First-principles data

2H-CuGaO2 (space group P63/mmc) / PET-OMAD-S+D3(BJ) (machine-learned potential) / conventional cell volume (8 atoms) 85.50 Å³
B3 AgCl / r2SCAN / conventional cell volume 214.1 Å³ / number of formula units Z 4 / volume per atom 26.76 Å³